Simulation summary

Crystal, Space group, Method, Result
CeGdZn2As2O2, "P4mm, No. 99", DFT (r2SCAN), nearest neighbours (Gd–O) 2.29 Å; nearest neighbours (Ce–O) 2.35 Å; nearest neighbours (Zn–As) 2.55 Å
LaGdZr2O7, "Imma, No. 74", DFT (r2SCAN), nearest neighbours (Zr–O) 2.09 Å; nearest neighbours (Gd–O) 2.26 Å; nearest neighbours (La–O) 2.37 Å
Rb4Np3PuO12, Fmmm, DFT (r2SCAN), nearest neighbours (Np–O) 2.03 Å; nearest neighbours (Pu–O) 2.14 Å; nearest neighbours (Rb–O) 3.05 Å
GaRhF6, "R-3, No. 148", DFT (r2SCAN), nearest neighbours (Ga–F) 1.89 Å; nearest neighbours (Rh–F) 1.98 Å
Sr2CuHfS5, "Cmc2_1, No. 36", DFT (r2SCAN), nearest neighbours (Cu–S) 2.22 Å; nearest neighbours (Hf–S) 2.49 Å; nearest neighbours (Sr–S) 2.93 Å
CePrBr5, "P2_1/m, No. 11", r²SCAN+rVV10, nearest neighbours (Ce–Br) 2.98 Å; nearest neighbours (Pr–Br) 3.02 Å
NaLi2AsSe4, "I-42m, No. 121", r²SCAN+rVV10, nearest neighbours (As–Se) 2.33 Å; nearest neighbours (Li–Se) 2.54 Å; nearest neighbours (Na–Se) 3.09 Å
Li4PdGaO6, C2, DFT (r2SCAN), nearest neighbours (Pd–O) 1.97 Å; nearest neighbours (Ga–O) 1.98 Å; nearest neighbours (Li–O) 2.04 Å